DFT results

LaFeSi [P-6m2] | r²SCAN | volume 22 Å³/atom